At the r2SCAN+rVV10 level, rhombohedral K3C4S (R-3m) shows a volume of the conventional unit cell (hexagonal axes) of 2285 Å³ and a number of formula units Z of 12.
According to Stillinger-Weber (force field), tetragonal CdZn3Te4 (cadmium zinc telluride) (I-42m) has a volume of the conventional unit cell of 475.1 Å³ and a number of formula units Z of 2.
At the GGA-PBEsol level, MnP-type molybdenum monoarsenide shows a volume of the conventional unit cell of 127.2 Å³ and a number of atoms in the cell of 8.
At the r²SCAN level, SrPdGe2Si (I4mm) shows a volume of the conventional unit cell of 198.9 Å³ and a number of formula units Z of 2.
According to r²SCAN, rhombohedral Ca-Pt-Ag-Au compound Ca4PtAgAu2 (R-3m) has a volume of the conventional unit cell (hexagonal axes) of 553.9 Å³ and a number of atoms in the cell of 24.
At the vdW-DF-cx level, tetragonal HfWO5 (hafnium tungsten oxide) (I4mm) shows a volume of the conventional unit cell (Z = 2) of 268.7 Å³.
At the GFN1-xTB (tight binding) level, tetragonal SnSi5 (tin silicide) (I-4m2) (remark: doubtful: it relaxed to a cell whose proportions differ from the given one's by over 8%) shows a volume of the conventional unit cell (12 atoms) of 210.4 Å³ and a volume per atom of 17.53 Å³.
At the vdW-DF3-opt2 level, hexagonal BaSbSi (P-6m2) shows a volume of the conventional unit cell of 94.48 Å³ and a number of formula units Z of 1.
According to rVV10, trigonal Bi2Cs3I6Cl3 (P-3m1) has a volume of the conventional unit cell of 592.8 Å³, a number of atoms in the cell of 14 and a volume per atom of 42.34 Å³.
According to GGA-PBEsol, Ca2MgO2I2 (C2/m) has a volume of the conventional unit cell of 310.4 Å³, a number of atoms in the cell of 14 and a volume per atom of 22.17 Å³.
At the r2SCAN+rVV10 level, orthorhombic Cs2RbSrBr5 (cesium rubidium strontium bromide) (Immm) shows a volume of the conventional unit cell (Z = 2) of 804.1 Å³.
According to r²SCAN, monoclinic Sr2TmRuO6 (strontium thulium ruthenium oxide) (P21/c) has a volume of the conventional unit cell (20 atoms) of 268.2 Å³.